Ga2GeTe (#122), interstitial Ge (Ge(i)) | r2SCAN+rVV10 with HSE06 band edges (remark: further charges may be stable) | zero-phonon line for hole capture in charge state -2 0.76 eV | lattice reorganization energy λ (h⁺ capture, initial q = -2) 0.21 eV | avg. phonon energy (h⁺ capture at q = -2) 15 meV | lower limit on the Huang–Rhys factor for hole capture by a center of charge -2 13.9 | classical hole capture barrier (q = -2) 0.35 eV | peak emission energy Eem for hole capture at charge -2 (if radiative) 0.55 eV
manganese phosphide (#63) | PBEsol+DMFT | highest long-lived on-site d-electron moment in the paramagnetic (PM) phase 0.490 Bohr magnetons | largest equal-time local magnetic moment of any d shell 1.948 Bohr magnetons | quasiparticle mass enhancement factor m*/mb 1.590
LiSrIrH6 (F-43m) | DFT-r2SCAN | ⟨V_Bader⟩(Li) 4.4 Å³ | ⟨V_Bader⟩(Sr) 17.4 Å³ | ⟨V_Bader⟩(Ir) 20.9 Å³ | ⟨V_Bader⟩(H) 9.2 Å³
Ru5Ag4 (#139) | DFT-r2SCAN | density of states within about 0.2 eV of the Fermi energy 0.845 states/eV per atom
crystalline W3Cu on a-ZrO2, interfacial oxygen 7 nm⁻² | DFT-r2SCAN (remark: a learned potential made the glass; this method failed its lab check) | effective work function 4.514 eV
Ba4Si2Se7S (#6) | DFT-r2SCAN | orientationally averaged electronic relative permittivity εr,∞ 4.986 | directionally averaged long-wavelength refractive index 2.233
WNb3Se8 (#8) | r2SCAN+rVV10 | N(EF) with SOC 0.16 per eV per atom
K2Pa(PO4)2 (P-3) | DFT-r2SCAN | absolute value of the spin moment μS at the Pa site (SOC included) 0.77 Bohr magnetons | total spin mag. moment incl. SO coupling 0.95 μB per formula unit
Ru6Sn5P (Immm) | DFT-HSE06 | formation energy per atom -0.16 eV per atom
Ru2AgCu3 (Amm2), at 6 GPa | DFT-r2SCAN (remark: without LO-TO splitting) | highest phonon wavenumber at q = 0 (without LO–TO splitting) 248 cm⁻¹
SnPdBa2 (#160) | r2SCAN+rVV10 | N(EF) with SOC 0.56 per eV per atom
Sn3HfS6Se2 (#156), -1.5% biaxial strain in the (10-10) plane | r2SCAN+rVV10 | calculated min. direct gap 1.174 eV
C19H38O7 (#1) | r2SCAN+rVV10 | energy above the ground-state hull 84 meV/atom | cohesion energy 4.37 eV per atom | ρ_calc 1.38 g/cm³
CdMg4O5 (I-4m2) | DFT-PBEsol | ρ_calc 3.786 g/cm³ | average nearest-neighbour interatomic distance 2.001 Å | a 3.295 Å | average distance from the Mg site to its 4 nearest neighbors 1.984 Å
VAgAsO6 (#15), at 600 K | DFT-r2SCAN | median heat-carrier speed in the least thermally conductive direction 1.6 km/s | median phonon lifetime (heat-carrying modes, minimum-κ direction) 6.4 ps
PdCrO2 (R-3m) | revTPSS | average volume per atom 11.0 Å^3/atom